First-principles data

Within DFT (r2SCAN), Al12 Re1 (space group Im-3) is found to have a states at the Fermi level per eV per atom of its element (Re 5d) of 0.28 and a states at the Fermi level per eV per atom of its element (Al 3p) of 0.13.

Cr2 Rh9 V1 (space group P4/mmm) was studied in DFT (r2SCAN), where its states at the Fermi level per eV per atom of its element (V 3d) equals 0.99, its states at the Fermi level per eV per atom of its element (Cr 3d) equals 1.00 and its states at the Fermi level per eV per atom of its element (Rh 4d) equals 0.83.

YRuGa4 (space group Pmma) was studied in DFT (r2SCAN), where its states at the Fermi level per eV per atom of its element (Y 4d) equals 0.33, its states at the Fermi level per eV per atom of its element (Ru 4d) equals 0.49, its states at the Fermi level per eV per atom of its element (Ga 4s) equals 0.021 and its states at the Fermi level per eV per atom of its element (Ga 4p) equals 0.21.

Al1 Fe8 Zr3 (space group R3m) was studied in DFT (r2SCAN), where its states at the Fermi level per eV per atom of its element (Zr 4d) equals 0.41, its states at the Fermi level per eV per atom of its element (Fe 3d) equals 0.37 and its states at the Fermi level per eV per atom of its element (Al 3p) equals 0.36.

Within DFT (r2SCAN), In3 La2 Rh4 (space group Cmce) is found to have a states at the Fermi level per eV per atom of its element (La 5d) of 0.31, a states at the Fermi level per eV per atom of its element (La 4f) of 0.064, a states at the Fermi level per eV per atom of its element (Rh 4d) of 0.36, a states at the Fermi level per eV per atom of its element (In 5s) of 0.066 and a states at the Fermi level per eV per atom of its element (In 5p) of 0.35.

Within DFT (r2SCAN), In3 Mg8 Pd2 (space group Cmmm) is found to have a states at the Fermi level per eV per atom of its element (Pd 4d) of 0.074, a states at the Fermi level per eV per atom of its element (In 5s) of 0.086 and a states at the Fermi level per eV per atom of its element (In 5p) of 0.63.

La7Pd3 (space group P63mc) was studied in DFT (r2SCAN), where its states at the Fermi level per eV per atom of its element (La 5d) equals 1.15, its states at the Fermi level per eV per atom of its element (La 4f) equals 0.11 and its states at the Fermi level per eV per atom of its element (Pd 4d) equals 0.12.

Eu1 Ge3 Mg3 (space group Cmcm) was studied in DFT (r2SCAN), where its states at the Fermi level per eV per atom of its element (Eu 5d) equals 0.25, its states at the Fermi level per eV per atom of its element (Eu 4f) equals 0.26, its states at the Fermi level per eV per atom of its element (Ge 4s) equals 0.036 and its states at the Fermi level per eV per atom of its element (Ge 4p) equals 0.11.

Ba1 Co2 Sn2 (space group C2/c) was studied in DFT (r2SCAN), where its states at the Fermi level per eV per atom of its element (Ba 5d) equals 0.35, its states at the Fermi level per eV per atom of its element (Co 3d) equals 0.48, its states at the Fermi level per eV per atom of its element (Sn 5s) equals 0.037 and its states at the Fermi level per eV per atom of its element (Sn 5p) equals 0.36.

Within DFT (r2SCAN), PdPtZn6 (space group P4/mmm) is found to have a states at the Fermi level per eV per atom of its element (Pd 4d) of 0.15, a states at the Fermi level per eV per atom of its element (Pt 5d) of 0.19 and a states at the Fermi level per eV per atom of its element (Zn 3d) of 0.007.

Within DFT (r2SCAN), PuSF (space group P4/nmm) is found to have a states at the Fermi level per eV per atom of its element (Pu 6d) of 0.032, a states at the Fermi level per eV per atom of its element (Pu 5f) of 0.47, a states at the Fermi level per eV per atom of its element (S 3p) of 0.032 and a states at the Fermi level per eV per atom of its element (F 2p) of 0.003.

Within DFT (r2SCAN), V6AuGe (space group Pm-3) is found to have a states at the Fermi level per eV per atom of its element (V 3d) of 1.27, a states at the Fermi level per eV per atom of its element (Au 5d) of 0.23, a states at the Fermi level per eV per atom of its element (Ge 4s) of 0.016 and a states at the Fermi level per eV per atom of its element (Ge 4p) of 0.22.

Ba3 Cl2 Ir1 (space group C2/m) was studied in r2SCAN+rVV10, where its states at the Fermi level per eV per atom of its element (Ba 5d) equals 0.92, its states at the Fermi level per eV per atom of its element (Ir 5d) equals 0.063 and its states at the Fermi level per eV per atom of its element (Cl 3p) equals 0.070.

CuNiSnS4 (space group Imma) was studied in DFT (r2SCAN), where its states at the Fermi level per eV per atom of its element (Cu 3d) equals 0.27, its states at the Fermi level per eV per atom of its element (Ni 3d) equals 0.36, its states at the Fermi level per eV per atom of its element (Sn 5s) equals 0.010, its states at the Fermi level per eV per atom of its element (Sn 5p) equals 0.023 and its states at the Fermi level per eV per atom of its element (S 3p) equals 0.30.

Sc4 Se3 Si1 (space group I4/mmm) was studied in DFT (r2SCAN), where its states at the Fermi level per eV per atom of its element (Sc 3d) equals 0.71, its states at the Fermi level per eV per atom of its element (Si 3p) equals 0.10 and its states at the Fermi level per eV per atom of its element (Se 4p) equals 0.053.

Within r2SCAN+rVV10, Cu2HgGeTeSe3 (space group Cm) is found to have a states at the Fermi level per eV per atom of its element (Se 4p) of 0.011.

Ba2 Cu1 Ir1 N1 (space group P4/mmm) was studied in r2SCAN+rVV10, where its states at the Fermi level per eV per atom of its element (Ba 5d) equals 0.49, its states at the Fermi level per eV per atom of its element (Ir 5d) equals 0.33, its states at the Fermi level per eV per atom of its element (Cu 3d) equals 0.036 and its states at the Fermi level per eV per atom of its element (N 2p) equals 0.16.

Within DFT (r2SCAN), Sc4Mg5Ni2 (space group P2/m) is found to have a states at the Fermi level per eV per atom of its element (Sc 3d) of 1.03 and a states at the Fermi level per eV per atom of its element (Ni 3d) of 0.22.

Nb3 Ta2 W3 (space group Immm) was studied in DFT (r2SCAN), where its states at the Fermi level per eV per atom of its element (Ta 5d) equals 0.84, its states at the Fermi level per eV per atom of its element (Nb 4d) equals 0.57 and its states at the Fermi level per eV per atom of its element (W 5d) equals 0.62.

Within DFT (r2SCAN), Ge2 Pd1 Sc2 (space group C2/m) is found to have a states at the Fermi level per eV per atom of its element (Sc 3d) of 0.82, a states at the Fermi level per eV per atom of its element (Pd 4d) of 0.21, a states at the Fermi level per eV per atom of its element (Ge 4s) of 0.012 and a states at the Fermi level per eV per atom of its element (Ge 4p) of 0.20.

Ir2 Sc1 Ta1 (space group Pm) was studied in DFT (r2SCAN), where its states at the Fermi level per eV per atom of its element (Sc 3d) equals 0.22, its states at the Fermi level per eV per atom of its element (Ta 5d) equals 0.76 and its states at the Fermi level per eV per atom of its element (Ir 5d) equals 0.31.

Within DFT (r2SCAN), Al2 Au2 Mg1 Y1 (space group P-3m1) is found to have a states at the Fermi level per eV per atom of its element (Y 4d) of 0.99, a states at the Fermi level per eV per atom of its element (Au 5d) of 0.098 and a states at the Fermi level per eV per atom of its element (Al 3p) of 0.56.

Within DFT (r2SCAN), AgSn5 (space group Cmmm) is found to have a states at the Fermi level per eV per atom of its element (Ag 4d) of 0.050, a states at the Fermi level per eV per atom of its element (Sn 5s) of 0.076 and a states at the Fermi level per eV per atom of its element (Sn 5p) of 0.41.

Within DFT (r2SCAN), Au2 Co1 Sn4 (space group C2/m) is found to have a states at the Fermi level per eV per atom of its element (Co 3d) of 0.85, a states at the Fermi level per eV per atom of its element (Au 5d) of 0.080, a states at the Fermi level per eV per atom of its element (Sn 5s) of 0.068 and a states at the Fermi level per eV per atom of its element (Sn 5p) of 0.34.